Computed values

cubic Sc-Zn-In compound Sc2ZnIn (Fm-3m, no. 225)
functional: r²SCAN
Sc local moment: 0.05 μB

MgCd4Se5 (I-4), Li on Mg's site, in the growth that favours it most
functional: r2SCAN+rVV10 with HSE06 band edges
formation energy at the VBM for charge state +1: 1.05 eV
formation energy at the VBM for charge state 0: 1.07 eV
formation energy at the VBM for charge state -1: 1.36 eV

rhombohedral manganese platinum oxide MnPt3O8 (R-3m, no. 166), for T = 600 K
functional: r2SCAN+rVV10
percentage ratio of third-order to harmonic forces under classical thermal sampling: 17
percent 4-phonon contribution to τ⁻¹ of heat-carrying phonons: 7
wave-like tunneling share of κL in percent: 1

zinc-blende GaP (F-43m), Mg on Ga's site next to S on P's site
functional: HSE
remark: shallow levels aren't counted
stable charge state for all Fermi levels in the gap: 0 e

tetragonal Y-Fe-Ni compound Y3FeNi2 (P4/mmm, no. 123)
functional: GGA-PBEsol
remark: without LO-TO splitting
highest phonon wavenumber at q = 0 (without LO–TO splitting): 204 1/cm

trigonal silver niobium fluoride AgNbF6 (P-31c, no. 163)
functional: r²SCAN
energy above hull (E_hull): 6 meV per atom
E_coh: 4.68 eV per atom
mass per unit volume: 4.03 g/cm³

trigonal Ni-Pt-Ag compound NiPt3Ag2 (P-3m1, no. 164)
functional: r²SCAN
volume: 15.2 Å³/atom

cubic TiNH (F-43m, no. 216), sheared by +3% between the [001] and [110] axes
functional: r²SCAN
remark: without LO-TO splitting
highest phonon wavenumber at q = 0 (without LO–TO splitting): 1223 1/cm

rhombohedral InSbTe3 (R3m, no. 160), n-type carriers
functional: r2SCAN + spin-orbit coupling
remark: The undoped crystal's own electrons and holes change the coefficient by 10 μV/K or more up to 10¹⁹ per cm³ at 300 K, up to 10²⁰ at 600 K and up to 10²⁰ at 900 K, and the second set's often at heavier doping and lower temperature too. Those values hang on the overlap, and on giving electrons and holes the same relaxation time. r2SCAN can close a real gap. HSE06 gives these bands a gap of 0.12 eV
Seebeck coefficient at 600 K and a carrier concentration of 1e+18 cm⁻³: -86 μV K⁻¹
Seebeck coefficient at 600 K and a carrier concentration of 1e+19 cm⁻³: -105 μV K⁻¹
Seebeck coefficient at 600 K and a carrier concentration of 1e+20 cm⁻³: -170 μV K⁻¹
Seebeck coefficient at 600 K and a carrier concentration of 1e+21 cm⁻³: -79 μV K⁻¹

monoclinic yttrium platinum boride Y2Pt5B (Cm, no. 8)
functional: r²SCAN
shear modulus G: 43.3 GPa
Young modulus: 119 GPa
Poisson ratio: 0.37
mass per unit volume: 13.3 g/cm³
B: 151 GPa
elastic anisotropy (universal index): 0.68

interface of AlSb0.625As0.375 with gallium antimonide grown on InAs(001)
functional: HSE06 + spin-orbit coupling
band offset CBM(GaSb) − CBM(AlAs0.375Sb0.625): -0.156 eV
band offset VBM(AlAs0.375Sb0.625) − VBM(GaSb): -0.591 eV
theoretical energy gap of AlSb0.625As0.375: 1.36 eV
theoretical energy gap of GaSb: 0.610 eV

monoclinic Mg2MnIBr5 (Cm, no. 8)
functional: PBEsol+DMFT
largest persistent d-electron local moment in the paramagnet: 4.870 μB
maximum short-time (τ = 0) d-shell moment: 4.882 μB